Computed values

[HSE06] Ag4Y3AsS8 in No. 166: calculated VBM–CBM gap = 1.2 eV
[HSE06+SOC] SrBPO5 in P3121, electrons: Seebeck coefficient (1e+18 cm⁻³ doping, 600 K) = -491 uV/K, Seebeck coefficient (1e+19 cm⁻³ doping, 600 K) = -295 uV/K, Seebeck coefficient (1e+20 cm⁻³ doping, 600 K) = -122 uV/K